Calculated properties

B2Ba2Mg2O10Te [Cmce] / DFT-r2SCAN / Cv(50 K) 48 J/(mol K) / Cv(100 K) 122 J/(mol K) / Cv(200 K) 233 J/(mol K) / Cv(298 K) 296 J/(mol K) / Cv(600 K) 374 J/(mol K) / Cv(1000 K) 403 J/(mol K)
Ca2GaPd [P2_1/m] / DFT-r2SCAN / E_hull 46 meV per atom / cohesive energy 3.40 eV/atom / electronic DOS g(EF) 0.50 per eV per atom / bare electronic specific heat coefficient γ 4.68 mJ/(mol K²) / volumetric mass density 4.20 g/cc
Se6TiV2 [C2/m], ultrathin sheet, 2L / PBEsol+DMFT / Sommerfeld coefficient 43.767 mJ/(mol K²)
Ba2Mg16Zn [R3m] / DFT-r2SCAN / E_hull 28 meV per atom / cohesive energy 1.79 eV/atom / electronic DOS g(EF) 0.49 per eV per atom / bare electronic specific heat coefficient γ 22.0 mJ/(mol K²) / volumetric mass density 2.44 g/cc
Br8CsIrTl2 [P2/m] / r2SCAN+rVV10 / E_hull 62 meV per atom / cohesive energy 2.88 eV/atom / electronic DOS g(EF) 0.41 per eV per atom / bare electronic specific heat coefficient γ 11.8 mJ/(mol K²) / volumetric mass density 6.09 g/cc / E_form (SOC) -0.782 eV/atom
half-Heusler PdSnTi / DFT-r2SCAN / Cv(50 K) 18.9 J/(mol K) / Cv(100 K) 46.2 J/(mol K) / Cv(200 K) 65.4 J/(mol K) / Cv(298 K) 70.5 J/(mol K) / Cv(600 K) 73.8 J/(mol K) / Cv(1000 K) 74.4 J/(mol K)
Cs2LiLuCl6 [Fm-3m] / r2SCAN+rVV10 / Cv(50 K) 108 J/(mol K) / Cv(100 K) 181 J/(mol K) / Cv(200 K) 227 J/(mol K) / Cv(298 K) 239 J/(mol K) / Cv(600 K) 247 J/(mol K) / Cv(1000 K) 248 J/(mol K)
La3Pt8Y [R3m] / DFT-r2SCAN / E_hull 24 meV per atom / cohesive energy 6.27 eV/atom / electronic DOS g(EF) 0.28 per eV per atom / bare electronic specific heat coefficient γ 8.0 mJ/(mol K²) / volumetric mass density 14.57 g/cc / E_form (SOC) -1.135 eV/atom
Ge4Ir2Y [Pnma] / DFT-r2SCAN / E_hull 10 meV per atom / cohesive energy 5.45 eV/atom / electronic DOS g(EF) 0.27 per eV per atom / bare electronic specific heat coefficient γ 4.41 mJ/(mol K²) / volumetric mass density 10.52 g/cc / E_form (SOC) -0.597 eV/atom
La2MgZn5 [Cmcm] / DFT-r2SCAN / E_hull 82 meV per atom / cohesive energy 2.40 eV/atom / electronic DOS g(EF) 0.65 per eV per atom / bare electronic specific heat coefficient γ 12.24 mJ/(mol K²) / volumetric mass density 6.00 g/cc
C2STi3 [P6_3/mmc] / PBEsol+DMFT at 600 K with a fixed double counting / magnetic-ion PDOS normalized to the total DOS at the poorer DMFT gap edge (0 when the gap is absent or determined by a wide band) 0.00 % / electronic heat capacity coefficient by DMFT 3.72 mJ/(mol K²)
Hf2SSe7V2 [P3m1] / PBEsol+DMFT / Sommerfeld coefficient 44.89 mJ/(mol K²)
AlGd2Rh3 [R-3m], at 5 gigapascals / PBEsol+DMFT / Sommerfeld coefficient 5.682 mJ/(mol K²)
Sn2Se3 [P-3m1] / r2SCAN+rVV10 / E_hull 24 meV per atom / cohesive energy 3.44 eV/atom / electronic DOS g(EF) 0.32 per eV per atom / bare electronic specific heat coefficient γ 3.80 mJ/(mol K²) / volumetric mass density 6.03 g/cc / E_form (SOC) -0.427 eV/atom
CaNiSi [P4/nmm] / PBEsol+DMFT / Sommerfeld coefficient 5.136 mJ/(mol K²)
MoS4Zr [Pmmn] / PBEsol+DMFT / Sommerfeld coefficient 14.166 mJ/(mol K²)
Co2Ga2Ge [P-3m1], -1% (0001) biaxial strain / PBEsol+DMFT / Sommerfeld coefficient 9.230 mJ/(mol K²)
B2 CdSc [Pm-3m] / DFT-r2SCAN / E_hull 0.0 meV per atom / cohesive energy 2.87 eV/atom / electronic DOS g(EF) 0.81 per eV per atom / bare electronic specific heat coefficient γ 3.80 mJ/(mol K²) / volumetric mass density 5.98 g/cc
1T-MoS2 [P-3m1], at 2 GPa / PBEsol+DMFT / Sommerfeld coefficient 2.991 mJ/(mol K²)
Ta2Au [P42/mnm] / DFT-r2SCAN / E_hull 71 meV per atom / cohesive energy 6.52 eV/atom / electronic DOS g(EF) 0.79 per eV per atom / bare electronic specific heat coefficient γ 5.58 mJ/(mol K²) / volumetric mass density 17.64 g/cc / E_form (SOC) -0.116 eV/atom
S6Ti3V [R-3] / DFT-r2SCAN / E_hull 0.0 meV per atom / cohesive energy 5.21 eV/atom / electronic DOS g(EF) 0.44 per eV per atom / bare electronic specific heat coefficient γ 10.4 mJ/(mol K²) / volumetric mass density 3.61 g/cc; vs measured: V0.3333TiS2 (alloy): Sommerfeld coefficient = 50 mJ/(mol K²)
AgHg2O4P [Pbam] / DFT-r2SCAN / Cv(50 K) 58.4 J/(mol K) / Cv(100 K) 94.4 J/(mol K) / Cv(200 K) 131.2 J/(mol K) / Cv(298 K) 152.0 J/(mol K) / Cv(600 K) 181.6 J/(mol K) / Cv(1000 K) 192.0 J/(mol K)
CMgRuSc2 [P4/mmm] / DFT-r2SCAN / E_hull 37 meV per atom / cohesive energy 5.17 eV/atom / electronic DOS g(EF) 0.33 per eV per atom / bare electronic specific heat coefficient γ 3.85 mJ/(mol K²) / volumetric mass density 4.52 g/cc
Nb4ZnInC2 [P-6m2] / DFT-r2SCAN / E_hull 40 meV per atom / cohesive energy 6.08 eV/atom / electronic DOS g(EF) 0.40 per eV per atom / bare electronic specific heat coefficient γ 7.52 mJ/(mol K²) / volumetric mass density 7.87 g/cc